Simulation summary

a-In0.1429Ga0.1429Zn0.1429O0.5714, iridium-for-indium substitution, site average by DFT-r2SCAN (remark: the same calculation in HSE06 failed its lab check; a learned potential made the glass) => (2+/+) charge transition level above the VBM 0.60 eV, (+/0) charge transition level above the VBM 1.40 eV, (0/−) charge transition level above the VBM 2.43 eV, (−/2−) charge transition level above the VBM 2.56 eV, (0/2−) charge transition level above the VBM 2.49 eV
fresnoite (Ba2TiSi2O8), barium monovacancy by DD-RSH-CAM (remark: further charges may be stable) => (0/2−) charge transition level above the VBM 2.90 eV, (0/2−) charge transition level below the CBM 5.49 eV
Bi3(TeO6)(BO3) [P6_3, #173], cobalt-for-tellurium substitution by DFT-HSE06 => (2+/+) charge transition level above the VBM 0.04 eV, (2+/+) charge transition level below the CBM 3.99 eV, (+/2−) charge transition level above the VBM 0.89 eV, (+/2−) charge transition level below the CBM 3.14 eV, (2−/3−) charge transition level above the VBM 1.56 eV, (2−/3−) charge transition level below the CBM 2.47 eV
YGaS3 [Ama2, #40], sulfur monovacancy, 4b position, fractional coordinates 0.25, 0.07, 0.71 by DD-RSH-CAM => (2+/0) charge transition level above the VBM 2.31 eV, (2+/0) charge transition level below the CBM 1.25 eV, (0/−) charge transition level above the VBM 2.83 eV, (0/−) charge transition level below the CBM 0.73 eV, (−/2−) charge transition level above the VBM 2.92 eV, (−/2−) charge transition level below the CBM 0.63 eV
3C-SiC [F-43m], H on C's site by DFT-HSE06 (remark: further charges may be stable) => (3+/+) charge transition level above the VBM 0.90 eV, (3+/+) charge transition level below the CBM 1.33 eV, (+/0) charge transition level above the VBM 2.05 eV, (+/0) charge transition level below the CBM 0.18 eV
Ba2Y(CO3)2F3 [Pbcn, #60], oxygen monovacancy, on the 8d position, fractional coordinates 0.2, 0.12, 0.86 by DFT-HSE06 (remark: further charges may be stable) => (−/2−) charge transition level above the VBM 6.85 eV, (−/2−) charge transition level below the CBM 0.51 eV
Ba2GeTe2Se2 [P2_1/m, #11], fluorine-for-selenium substitution by r2SCAN+rVV10 with HSE06 band edges (remark: further charges may be stable) => (+/−) charge transition level above the VBM 0.93 eV, (+/−) charge transition level below the CBM 0.62 eV
Y3Au3Bi4 [I-43d], Zr on Y's site by DFT-HSE06 => (+/0) charge transition level above the VBM 0.74 eV, (+/0) charge transition level below the CBM 0.00 eV
wurtzite AlN [P63mc], C on N's site next to Li on Al's site by DFT-HSE06 (remark: C_N–Li_Al(+5) can rearrange into a lower defect; C_N–Li_Al(+5) may not be converged; C_N–Li_Al(+4) can rearrange into a lower defect; C_N–Li_Al(+4) may not be converged; C_N–Li_Al can rearrange into a lower defect) => (5+/4+) charge transition level above the VBM 0.37 eV, (5+/4+) charge transition level below the CBM 5.23 eV
a-Al0.4286N0.1429O0.4286, fluorine-for-oxygen substitution, site average by DFT-HSE06 (remark: this method failed its lab check in oxides; a learned potential made the glass; often metastable) => (+/0) charge transition level above the VBM 4.34 eV, (+/0) charge transition level below the CBM 0.23 eV
Al2(CN2)3 [R-3c], interstitial N by DFT-HSE06 => (+/0) charge transition level above the VBM 0.79 eV, (+/0) charge transition level below the CBM 3.38 eV, (0/−) charge transition level above the VBM 2.36 eV, (0/−) charge transition level below the CBM 1.82 eV, (−/3−) charge transition level above the VBM 3.23 eV, (−/3−) charge transition level below the CBM 0.94 eV
LaMg3Bi3 [R-3], Ca on La's site by r2SCAN+rVV10 with HSE06 band edges => (0/−) charge transition level above the VBM 0.01 eV, (0/−) charge transition level below the CBM 1.03 eV